Simulation summary

When HfMn2Si2 in I4/mmm is calculated with DFT (PBEsol), the electron-phonon mass enhancement parameter λ of minority-spin carriers is 0.21 and the minority-spin transport electron-phonon coupling constant is 0.22.
We ran MS-B86bl on SnZr3CGe3 in P3m1 and found that its density of electronic states g(E) within roughly 0.2 eV on either side of the Fermi level is 0.489 states/eV per atom.
We ran DFT (r2SCAN) on LaAu2ZnSi in I-4m2 and found that its mean La Bader volume is 22.3 Å^3, its mean Au Bader volume is 24.9 Å^3, its mean Zn Bader volume is 13.8 Å^3 and its mean Si Bader volume is 15.9 Å^3.
When ordered In0.5Ga0.5P0.5As0.5 in P3m1 (+1.6% biaxial strain in the (10-10) plane) is calculated with hybrid DFT (HSE06), the theoretical minimum direct band gap is 0.577 eV, the energy relative to the unstrained structure is 5.549 meV/atom and the avg. in-plane stress (+ = tension) is 2.241 GPa.
We ran r²SCAN+rVV10 on ordered W0.5Mo0.5TeSe in P3m1 and found that its E_form is -0.41 eV atom⁻¹.
We ran DFT (r2SCAN) on Hf2Nb3P2 in C2/m and found that its ρ × λ (worst axis) is 20.5 ×10⁻¹⁶ Ω m².
We ran hybrid DFT (HSE06) on V_Mg in wurtzite-derived MgGeN2 and found that its (−/2−) thermodynamic transition level above the valence band edge is 1.83 eV and its (−/2−) thermodynamic transition level below the conduction band edge is 2.31 eV.
We ran hybrid DFT (HSE06) on K2NiF4-type Ca2SiO4 and found that its theoretical minimum direct band gap is 6.915 eV.
When Tl2MnZr2Te6 in C2/m is calculated with r²SCAN+rVV10, the volume per atom is 32.5 Å³ per atom.
When Dion–Jacobson layered perovskite CsBa2Ta3O10 is calculated with DFT (r2SCAN), the in-plane electron effective mass m*ab is 0.30 m₀.
We ran DFT (r2SCAN) on Sr2AuSn in P4/mmm and found that its spectral reflectance R(λ) at 450 nm is 41 %, its spectral reflectance R(λ) at 550 nm is 45 %, its spectral reflectance R(λ) at 633 nm is 60 % and its spectral reflectance R(λ) at 650 nm is 61 %.
When SrSmInBr6 in P-31c is calculated with r²SCAN+rVV10, the mean Sr Bader volume is 19.6 Å^3, the mean Sm Bader volume is 18.2 Å^3, the mean In Bader volume is 32.1 Å^3 and the mean Br Bader volume is 43.2 Å^3.